We ran GGA-PBEsol on Al6Se7 (P2_1/m, No. 11) and found that its unit-cell volume (Z = 2) is 536.8 Å³.
When Al5GaP6 (C222, No. 21) is calculated with PET-OMAD-S (machine-learned potential), the unit-cell volume is 489.8 Å³, the number of atoms in the cell is 24 and the volume per atom is 20.41 Å³.
We ran r²SCAN on ReB (P63/mmc) and found that its unit-cell volume (Z = 2) is 42.56 Å³ and its volume per atom is 10.64 Å³.
When Hf2OZr2 (P-3m1, No. 164) is calculated with GGA-PBEsol, the unit-cell volume (5 atoms) is 91.03 Å³.